Computed values

Task: estimate the r2SCAN result for Ti3CuAl2N in Fd-3m.
Answer: shear modulus 126 GPa and Young's modulus 300 GPa

Task: estimate the r2SCAN result for LuGa(BO3)2 in #148.
Answer: energy above hull 4 meV/atom, cohesive energy 6.49 eV/atom and density 6.11 g/cm³

Task: estimate the r2SCAN result for AgTeO4 in P21/c.
Answer: energy above hull 0.0 meV/atom, cohesive energy 3.47 eV/atom, density 6.97 g/cm³ and formation energy with spin-orbit coupling -0.714 eV/atom

Q: What does HSE06 give for ZnCrTi(PO4)3 in R3c?
A: The sizes of the largest moments within atomic spheres (Cr) is 2.41 μB.

Q: What does HSE06 + spin-orbit coupling give for electrons as charge carriers in HfOS in #198?
A: The Seebeck coefficient at 900 K (doping 1e+18 per cm³) is -762 μV/K, the Seebeck coefficient at 900 K (doping 1e+19 per cm³) is -564 μV/K, the Seebeck coefficient at 900 K (doping 1e+20 per cm³) is -366 μV/K and the Seebeck coefficient at 900 K (doping 1e+21 per cm³) is -174 μV/K.

Task: estimate the LDA result for BaAuZnGe2 in #107.
Answer: density of states within about 0.2 eV of the Fermi level 0.319 states/eV per atom

Q: What does PBEsol+SOC give for a neutral N vacancy (VN) in a sheet of PdN2O6 (36-atom cell) (remark: doubtful)?
A: The ionization energy is 6.75 eV.

Task: estimate the HSE06 result for InAl3PAs3 in Pmm2.
Answer: computed widest gap near the Fermi level 1.913 eV and computed gap between filled and empty levels 1.913 eV